{"formula": "Rh2VMg", "sg": "Fm-3m, #225", "xc": "a learned potential, on slabs that it relaxed and DFT didn't", "Wulff-averaged surface energy from slabs optimized by a machine learning interatomic potential without DFT relaxation [J m⁻²]": 2.14, "Wulff area fraction of the main facet family from slabs relaxed with a machine-learning potential but not with DFT [%]": 85, "flatness of the Wulff polyhedron based on surface slabs relaxed only with a machine-learned force field": 1, "elongation of the equilibrium crystal shape from slabs relaxed with a machine-learned potential rather than DFT": 1, "sphericity Ψ of the Wulff construction from slabs optimized with a machine-learned interatomic potential and not with DFT": 0.93}
{"formula": "AlB2-type NbB2", "xc": "a learned potential, on slabs that it relaxed and DFT didn't", "Wulff-averaged surface energy from slabs optimized by a machine learning interatomic potential without DFT relaxation [J m⁻²]": 2.36, "Wulff area fraction of the main facet family from slabs relaxed with a machine-learning potential but not with DFT [%]": 97, "flatness of the Wulff polyhedron based on surface slabs relaxed only with a machine-learned force field": 1.04, "elongation of the equilibrium crystal shape from slabs relaxed with a machine-learned potential rather than DFT": 1, "sphericity Ψ of the Wulff construction from slabs optimized with a machine-learned interatomic potential and not with DFT": 0.89}